Compound, Symmetry, Theory, Remark, Pugh's ratio B/G, Longitudinal speed of sound [km/s], Shear wave velocity [km/s], v_m [km/s], T_Debye [K], Amorphous limit of the lattice thermal conductivity [W/mK]
Y2Te4O11, C2/c, DFT (r2SCAN), -, 1.50, 4.48, 2.66, 2.95, 360, 0.92
Pd6Ga2As, P-62m, DFT (r2SCAN), "metallic, and in good metals electrons carry most of the heat", 4.23, 4.52, 1.92, 2.17, 261, 0.76
CaCuF5, C2/c, DFT (r2SCAN), -, 2.26, 5.86, 3.09, 3.45, 429, 1.2
YMg4Al2, Cmmm, DFT (r2SCAN), "metallic, and in good metals electrons carry most of the heat", 1.73, 5.99, 3.42, 3.80, 401, 0.90